Calculated properties

Compound, Symmetry, System, Method, Remark, E_surf [J/m²]
Ba3HfO9Sc2, "P-3m1, no. 164", "(11-20) slab, terminated by a half layer of O over Ba3Sc2HfO3", r²SCAN, -, 0.74
GaSbSn4, "P63mc, no. 186", (20-21) slab, r²SCAN+rVV10, -, 0.68
quadruple perovskite calcium copper ruthenate, -, (411) slab, PBEsol, -, 1.42
antiperovskite Fe3NRh, "Pm-3m, no. 221", (100) slab, r²SCAN, -, 1.85
cobalt disulfide, "Pa-3, no. 205", (110) slab, r²SCAN, -, 0.93
Cu3O8Y3, "P21, no. 4", (20-1) slab, r²SCAN, -, 0.86
Cs4Na4Sb, "I4/m, no. 87", (001) slab, r²SCAN, perhaps lowered by a distortion, 0.06
GeS2, Fdd2, (101) surface, r²SCAN, -, 0.19
AuBi2Pd, "P-3m1, no. 164", "(0001) slab, terminated by a half layer of Au over Bi", r²SCAN, -, 0.80
CTh2, "R-3m, no. 166", (0001) slab, r²SCAN+rVV10, -, 0.92
Re2Zr, "R-3m, no. 166", (01-15) slab, r²SCAN, -, 3.07
Bi3In4, "I-43d, no. 220", (611) slab, r²SCAN+rVV10, -, 0.53
CaPtZn3, "Cmcm, no. 63", "(110) slab, 20.5 Å slab", r²SCAN, -, 1.03
La5MgO16Re3, "P-1, no. 2", "(112) slab, terminated by 2 O over O", r²SCAN, -, 1.02
titanium digermanide, "P6222, no. 180", "(11-20) slab, 10.6 Å slab", HSE06, doubtful: it includes the strain energy of another functional's geometry, 1.54
ScCoGa2, Cmcm, "(001) surface, ending in Ga over ScCo", r²SCAN, -, 1.67
CoGa4Sr, "Pmma, no. 51", "(100) slab, terminated by a half layer of Ga over Ga and SrCoGa", r²SCAN, -, 1.19
Ti2GeO6, Pbcn, (210) surface, r²SCAN, -, 1.13
AgCoTe4, C2/m, "(20-1) surface, ending in half a plane of Ag over Te", r²SCAN+rVV10, -, 0.74
Ca2Cl7K3, "I4/mmm, no. 139", (101) slab, r²SCAN+rVV10, perhaps lowered by a distortion, 0.24
NiAs-type magnesium sulphide, -, (10-11) slab, r²SCAN, -, 0.83
Rh2B, Pnma, "(010) surface, 3.8 Å film", HISS+SOC, doubtful: it includes the strain energy of another functional's geometry, 1.82
Mn3AlC, Pm-3m, "(110) surface, ending in half a plane of Mn over MnAlC", r²SCAN, -, 2.08
Li2O6WZr, "R3, no. 146", (01-15) slab, PBEsol, -, 1.23